Simulation summary

[r2SCAN] largely disordered BaRu on an a-HfO2 substrate (remark: a learned potential made the glass): workfunction of the detached gate metal = 2.439 eV, unrelaxed interfacial separation energy per unit area = 2.724 J/m^2
[r2SCAN] crystalline NbAlN2 on an a-Al2O3 substrate (remark: a learned potential made the glass): workfunction of the detached gate metal = 3.823 eV, unrelaxed interfacial separation energy per unit area = 2.968 J/m^2
[r2SCAN] crystalline AlRu on an a-Al2O3 substrate, with 4.5 O/nm² at the interface (remark: a learned potential made the glass): workfunction of the detached gate metal = 4.924 eV, unrelaxed interfacial separation energy per unit area = 2.261 J/m^2
[r2SCAN] AlSb on an a-HfO2 substrate (remark: a learned potential made the glass): workfunction of the detached gate metal = 4.19 eV, unrelaxed interfacial separation energy per unit area = 1.83 J/m^2
[r2SCAN] crystalline PdRu on an a-HfSiO4 substrate (remark: a learned potential made the glass): workfunction of the detached gate metal = 5.055 eV, unrelaxed interfacial separation energy per unit area = 0.843 J/m^2
[r2SCAN] crystalline Ta3Pt on an a-ZrO2 substrate, with 2 O/nm² at the interface (remark: a learned potential made the glass): workfunction of the detached gate metal = 4.851 eV, unrelaxed interfacial separation energy per unit area = 3.991 J/m^2